r2SCAN with spin–orbit coupling gives holes in Ag6SeSF2 [P1] (remark: The undoped crystal's own electrons and holes change the coefficient by 10 μV/K or more up to 10¹⁸ per cm³ at 600 K and up to 10¹⁹ at 900 K, and the second set's often at heavier doping and lower temperature too. Those values, of which some even have their sign reversed, hang on the gap, and on giving electrons and holes the same relaxation time. r2SCAN usually makes a gap too narrow. HSE06 gives these bands a gap of 1.28 eV) a S at carrier concentration 1e+18 cm⁻³ and T = 300 K of 561 μV K⁻¹, a S at carrier concentration 1e+19 cm⁻³ and T = 300 K of 365 μV K⁻¹, a S at carrier concentration 1e+20 cm⁻³ and T = 300 K of 183 μV K⁻¹ and a S at carrier concentration 1e+21 cm⁻³ and T = 300 K of 43 μV K⁻¹.
r2SCAN with spin–orbit coupling predicts that conduction-band electrons in Ba₃B₂N₄ [P2₁2₁2₁] has a S at carrier concentration 1e+18 cm⁻³ and T = 300 K of -540 μV K⁻¹, a S at carrier concentration 1e+19 cm⁻³ and T = 300 K of -342 μV K⁻¹ and a S at carrier concentration 1e+20 cm⁻³ and T = 300 K of -155 μV K⁻¹.
HSE06 gives conduction-band electrons in SmLiGe [P6̄2m] a S at carrier concentration 1e+19 cm⁻³ and T = 300 K of -70 μV K⁻¹, a S at carrier concentration 1e+20 cm⁻³ and T = 300 K of -41 μV K⁻¹ and a S at carrier concentration 1e+21 cm⁻³ and T = 300 K of -8 μV K⁻¹.
HSE06 with spin–orbit coupling predicts that conduction-band electrons in BaP₂F₁₂ [P4̄m2] has a S at carrier concentration 1e+18 cm⁻³ and T = 300 K of -433 μV K⁻¹, a S at carrier concentration 1e+19 cm⁻³ and T = 300 K of -240 μV K⁻¹ and a S at carrier concentration 1e+20 cm⁻³ and T = 300 K of -84 μV K⁻¹.